r2SCAN meta-GGA predicts that PdLi23Te12 (#115) has an E_form of -1.1 eV atom⁻¹.
r2SCAN+rVV10 gives MnBaS2 (#129) a Mn–S nearest-neighbor distance of 2.34 Å and a Ba–S nearest-neighbor distance of 3.09 Å.